First-principles data

hexagonal SrTa4O11 (space group P6_322), 8 GPa by ωB97X => calculated smallest direct gap 10.57 eV
orthorhombic BaLa2O4 (space group Cmcm), -0.75% uniaxial deformation along [100] by DFT (r2SCAN) => calculated smallest direct gap 3.129 eV